crystal & symmetry & method & result \\
\hline
Br1 H1 I1 Na1 & Cm, #8 & r2SCAN+rVV10 & electron DOS mass mde 1.8 m_0; effective density of states at the conduction band edge at 300 K 6.2e+19 cm⁻³; energy separation between the two lowest conduction bands 1.45 eV; effective hole mass 2.0 m_0; effective hole mass for density of states calculations 2.5 m_0; Nv at 300 K 9.7e+19 cm⁻³ \\
CrF5 & Pnma & r2SCAN+U+rVV10 & electron DOS mass mde 18 m_0; effective density of states at the conduction band edge at 300 K 2e+21 cm⁻³; energy separation to the next conduction band of the same spin 0.00 eV; effective hole mass 12 m_0; effective hole mass for density of states calculations 22 m_0; Nv at 300 K 2.6e+21 cm⁻³ \\
Ag2Mg(CO3)2 & C2/m & DFT (r2SCAN) & electron DOS mass mde 0.53 m_0; effective density of states at the conduction band edge at 300 K 9.7e+18 cm⁻³; energy separation between the two lowest conduction bands 2.78 eV; effective hole mass 2.6 m_0; effective hole mass for density of states calculations 4.7 m_0; Nv at 300 K 2.5e+20 cm⁻³ \\
disodium sulfate-II & - & DFT (r2SCAN) & electron DOS mass mde 0.53 m_0; effective density of states at the conduction band edge at 300 K 9.6e+18 cm⁻³; energy separation between the two lowest conduction bands 1.46 eV; effective hole mass 8.0 m_0; effective hole mass for density of states calculations 11 m_0; Nv at 300 K 9.6e+20 cm⁻³ \\
Sr3HgBr8 & R-3m & r2SCAN+rVV10 & electron DOS mass mde 0.45 m_0; effective density of states at the conduction band edge at 300 K 7.5e+18 cm⁻³; energy separation between the two lowest conduction bands 3.04 eV; effective hole mass 2.3 m_0; effective hole mass for density of states calculations 10 m_0; Nv at 300 K 7.9e+20 cm⁻³ \\
Hg2 Rb2 Se1 Te2 & C2/m, #12 & r2SCAN+rVV10 & electron DOS mass mde 0.66 m_0; effective density of states at the conduction band edge at 300 K 1.3e+19 cm⁻³; energy separation between the two lowest conduction bands 1.54 eV; effective hole mass 0.78 m_0; effective hole mass for density of states calculations 1.7 m_0; Nv at 300 K 5.4e+19 cm⁻³ \\
Cr1 F6 Na1 Sn1 & P-31c, #163 & r2SCAN+U & electron DOS mass mde 4.2 m_0; effective density of states at the conduction band edge at 300 K 2.1e+20 cm⁻³; energy separation to the next conduction band of the same spin 0.08 eV; energy separation to the opposite-spin conduction band minimum 0.89 eV; effective hole mass 1.7 m_0; effective hole mass for density of states calculations 1.7 m_0 \\
F1 H1 K1 O3 P1 & P21, #4 & DFT (r2SCAN) & electron DOS mass mde 0.55 m_0; effective density of states at the conduction band edge at 300 K 1e+19 cm⁻³; energy separation between the two lowest conduction bands 0.63 eV; effective hole mass for density of states calculations 26 m_0; Nv at 300 K 3.3e+21 cm⁻³; VB1–VB2 splitting 0.00 eV \\
Ca2 P4 Ru1 & Pbca, #61 & DFT (r2SCAN) & electron DOS mass mde 0.92 m_0; effective density of states at the conduction band edge at 300 K 2.2e+19 cm⁻³; energy separation between the two lowest conduction bands 0.61 eV; effective hole mass 1.1 m_0; effective hole mass for density of states calculations 2.2 m_0; Nv at 300 K 8.4e+19 cm⁻³ \\
Dy2 Hf1 S5 & Pnma, #62 & DFT (r2SCAN) & electron DOS mass mde 0.72 m_0; effective density of states at the conduction band edge at 300 K 1.5e+19 cm⁻³; energy separation between the two lowest conduction bands 0.40 eV; effective hole mass 0.71 m_0; effective hole mass for density of states calculations 0.68 m_0; Nv at 300 K 1.4e+19 cm⁻³ \\
K2 Mg3 S4 & P2/c, #13 & r2SCAN+rVV10 & electron DOS mass mde 0.32 m_0; effective density of states at the conduction band edge at 300 K 4.5e+18 cm⁻³; energy separation between the two lowest conduction bands 0.59 eV; effective hole mass 1.6 m_0; effective hole mass for density of states calculations 4.0 m_0; Nv at 300 K 2e+20 cm⁻³ \\
Ba1 C2 Ni1 O6 & R-3m, #166 & r2SCAN+U & electron DOS mass mde 7.4 m_0; effective density of states at the conduction band edge at 300 K 5e+20 cm⁻³; energy separation to the next conduction band of the same spin 0.26 eV; effective hole mass 2.0 m_0; effective hole mass for density of states calculations 2.4 m_0; Nv at 300 K 9.4e+19 cm⁻³ \\